First-principles data

[r²SCAN+rVV10] tetragonal CuHPd (P4/mmm, No. 123): volume of the unit cell = 28.92 Å³, number of formula units Z = 1